According to HSE06, an As-for-In substitution in ZB InP (remark: shallow levels aren't counted) has a most positive stable charge state of 2 e and a lowest stable charge state q_min of 0 e.
At the HSE06 level, N on C's site next to a vacancy of Si in 4H-SiC [P63mc] (remark: N_C–v_Si can rearrange into a lower defect; shallow levels aren't counted) shows a most positive stable charge state of 1 e and a lowest stable charge state q_min of -3 e.
According to HSE06, the complex formed by an Al-for-Ga substitution and a Mg-for-Ga substitution in beta-Ga2O3 [C2/m] (remark: shallow levels aren't counted) has a most positive stable charge state of 1 e and a lowest stable charge state q_min of -1 e.
According to HSE06, the complex formed by a B-for-Be substitution and H at an interstitial site in wurtzite BeO (remark: shallow levels aren't counted) has a most positive stable charge state of 2 e.
At the HSE06 level, the complex formed by an Al-for-Si substitution and an Y-for-Hf substitution in HfSiO4 [I4_1/amd] (remark: the host may rearrange around Al_Si–Y_Hf(+1); shallow levels aren't counted) shows a most positive stable charge state of 1 e.
According to HSE06, Hf on Ge's site next to Si on Ge's site in alpha-quartz GeO2 [P3121] (remark: shallow levels aren't counted) has a most positive stable charge state of 1 e and a lowest stable charge state q_min of 0 e.
According to HSE06, In on Ge's site next to N on Ge's site in diamond-cubic Ge [Fd-3m] (remark: shallow levels aren't counted) has a most positive stable charge state of 0 e and a lowest stable charge state q_min of -1 e.
At the HSE06 level, the complex formed by a N-for-O substitution and an Y-for-La substitution in A-type La2O3 (remark: the host may rearrange around N_O–Y_La(+5); N_O–Y_La(+5) may not be converged; shallow levels aren't counted) shows a most positive stable charge state of 5 e.